Simulation summary

[HSE06+BSE] trigonal GeO6TaY (space group No. 149), -1% equibiaxial strain in (0001): E_B of the lowest-lying direct exciton = 0.675 eV, lowest bright exciton energy = 4.761 eV, absorption edge at α = 10 μm⁻¹ = 4.669 eV, 589 nm reflectivity = 13.31 %, optical constant n at 589 nm = 2.149
[HSE06+BSE] trigonal GeMg4O8Si (space group No. 156): E_B of the lowest-lying direct exciton = 0.801 eV, refractive index at 589 nm including excitonic effects = 1.767